Task: estimate the DFT-r2SCAN result for SrY5S6 (#12).
Answer: imaginary part of the interband dielectric function at 0.5 eV 54, imaginary part of the interband dielectric function at 0.75 eV 11, imaginary part of the interband dielectric function at 1 eV 4.2, imaginary part of the interband dielectric function at 1.25 eV 2.2, imaginary part of the interband dielectric function at 1.5 eV 1.5 and imaginary part of the interband dielectric function at 2 eV 1.1

Task: estimate the DFT-r2SCAN result for Pd3CuAg2 (#164).
Answer: imaginary part of the interband dielectric function at 0.5 eV 29, imaginary part of the interband dielectric function at 0.75 eV 28, imaginary part of the interband dielectric function at 1 eV 26, imaginary part of the interband dielectric function at 1.25 eV 22, imaginary part of the interband dielectric function at 1.5 eV 19 and imaginary part of the interband dielectric function at 2 eV 16

Q: What does DFT-r2SCAN give for Sc4SnAsTe2 (#10)?
A: The imaginary part of the interband dielectric function at 0.5 eV is 4.6, the imaginary part of the interband dielectric function at 0.75 eV is 6.8, the imaginary part of the interband dielectric function at 1 eV is 10, the imaginary part of the interband dielectric function at 1.25 eV is 11, the imaginary part of the interband dielectric function at 1.5 eV is 14 and the imaginary part of the interband dielectric function at 2 eV is 11.

Q: What does r²SCAN+rVV10 give for Sn3Se4 (#166)?
A: The imaginary part of the interband dielectric function at 0.5 eV is 57, the imaginary part of the interband dielectric function at 0.75 eV is 28, the imaginary part of the interband dielectric function at 1 eV is 12, the imaginary part of the interband dielectric function at 1.25 eV is 5.2, the imaginary part of the interband dielectric function at 1.5 eV is 2.1 and the imaginary part of the interband dielectric function at 2 eV is 5.6.